DFT results

compound & space group & functional & remark & result \\
\hline
Ca$_{2}$Mn$_{2}$Si$_{4}$O$_{11}$(OH)$_{4}$·2H$_{2}$O & C2 & r2SCAN+U and HSE06 & signs depend on the cell's orientation & piezoelectric constant e$_{34}$ 0.14 C/m2; piezoelectric constant e$_{36}$ -0.05 C/m2 \\
Sr$_{2}$YAlTe$_{5}$ & Cmc2$_{1}$ & r2SCAN+rVV10 and r2SCAN & signs depend on the cell's orientation & piezoelectric constant e$_{15}$ 0.09 C/m2; piezoelectric constant e$_{24}$ 0.01 C/m2; piezoelectric constant e$_{31}$ 0.10 C/m2; piezoelectric constant e$_{32}$ 0.24 C/m2; piezoelectric constant e$_{33}$ -0.05 C/m2 \\
Ga$_{2}$Te$_{5}$ & Cc & r2SCAN+rVV10 and r2SCAN & signs depend on the cell's orientation & piezoelectric constant e$_{31}$ -0.03 C/m2; piezoelectric constant e$_{32}$ -0.02 C/m2; piezoelectric constant e$_{33}$ -0.14 C/m2; piezoelectric constant e$_{35}$ 0.00 C/m2 \\
Ag2GeS3 & Cc & DFT (r2SCAN) & signs depend on the cell's orientation & piezoelectric constant e$_{31}$ -0.25 C/m2; piezoelectric constant e$_{32}$ 0.05 C/m2; piezoelectric constant e$_{33}$ 0.17 C/m2; piezoelectric constant e$_{35}$ 0.00 C/m2 \\
Ag$_{2}$NiVS$_{4}$ & P$\bar{4}$2m & r2SCAN+U and HSE06 & signs depend on the cell's orientation & piezoelectric constant e$_{14}$ 0.04 C/m2; piezoelectric constant e$_{36}$ 0.01 C/m2 \\
Sr$_{4}$Zr$_{4}$O$_{11}$ & Pm & DFT (r2SCAN) & signs depend on the cell's orientation & piezoelectric constant e$_{11}$ -1.17 C/m2; piezoelectric constant e$_{12}$ 0.01 C/m2; piezoelectric constant e$_{13}$ -0.52 C/m2; piezoelectric constant e$_{15}$ -0.03 C/m2; piezoelectric constant e$_{24}$ 0.29 C/m2; piezoelectric constant e$_{26}$ -0.14 C/m2 \\
LiAlAs2O7 & C2 & DFT (r2SCAN) & signs depend on the cell's orientation & piezoelectric constant e$_{14}$ -0.74 C/m2; piezoelectric constant e$_{16}$ 0.32 C/m2; piezoelectric constant e$_{21}$ 0.12 C/m2; piezoelectric constant e$_{22}$ -0.52 C/m2; piezoelectric constant e$_{23}$ -0.13 C/m2; piezoelectric constant e$_{25}$ -0.36 C/m2 \\
Zr3Pd4Sb4 & I-42m & DFT (r2SCAN) & signs depend on the cell's orientation & piezoelectric constant e$_{14}$ 0.07 C/m2; piezoelectric constant e$_{36}$ 0.09 C/m2 \\
VO$_{2}$F & Cc & DFT (r2SCAN) & signs depend on the cell's orientation & piezoelectric constant e$_{31}$ -0.37 C/m2; piezoelectric constant e$_{32}$ 1.77 C/m2; piezoelectric constant e$_{33}$ 3.38 C/m2; piezoelectric constant e$_{35}$ -0.90 C/m2 \\
Mg3HgS4 & Pmn21 & DFT (r2SCAN) & signs depend on the cell's orientation & piezoelectric constant e$_{15}$ 0.24 C/m2; piezoelectric constant e$_{24}$ 0.23 C/m2; piezoelectric constant e$_{31}$ 0.27 C/m2; piezoelectric constant e$_{32}$ 0.27 C/m2; piezoelectric constant e$_{33}$ -0.50 C/m2 \\
ScInS$_{3}$ & Cmc2$_{1}$ & r2SCAN+rVV10 and r2SCAN & signs depend on the cell's orientation & piezoelectric constant e$_{15}$ 0.27 C/m2; piezoelectric constant e$_{24}$ 0.11 C/m2; piezoelectric constant e$_{31}$ 0.24 C/m2; piezoelectric constant e$_{32}$ 0.12 C/m2; piezoelectric constant e$_{33}$ -0.02 C/m2 \\
Bi$_{3}$W$_{2}$SbO$_{12}$ & P1 & DFT (r2SCAN) & signs depend on the cell's orientation & piezoelectric constant e$_{11}$ 0.05 C/m2; piezoelectric constant e$_{12}$ -0.34 C/m2; piezoelectric constant e$_{13}$ 0.33 C/m2; piezoelectric constant e$_{14}$ -0.16 C/m2; piezoelectric constant e$_{15}$ -0.14 C/m2; piezoelectric constant e$_{16}$ -3.14 C/m2 \\